Simulation summary

W2IrTe4I3 (space group P312) by HSE06 hybrid DFT → calculated minimum direct energy gap 1.30 eV
PrKTe2 (space group R-3m) by HSE06 hybrid DFT (remark: 4f levels left out) → calculated minimum direct energy gap 2.64 eV
MnSc2CrN4 (space group C2) by HSE06+D3 → calculated minimum direct energy gap 0.64 eV, mass density 5.29 g/cm^3
LiCs2AsO4 (space group Cmc21) by r2SCAN meta-GGA → calculated minimum direct energy gap 4.78 eV
CuPO3 (space group R3) by DFT (PBE) → calculated minimum direct energy gap 3.01 eV
NbKSe2 (space group P63/mmc) by HSE06 hybrid DFT → calculated minimum direct energy gap 1.38 eV
CdZnTe2 (space group I-42d) by HSE06 hybrid DFT → calculated minimum direct energy gap 1.81 eV
LiFeRuI6 (space group P312) by r2SCAN meta-GGA → calculated minimum direct energy gap 0.29 eV
InI2F (space group I4/m) by r2SCAN+rVV10 → calculated minimum direct energy gap 2.49 eV
ZnHfS3 (space group Pnma) by HSE06 hybrid DFT → calculated minimum direct energy gap 2.66 eV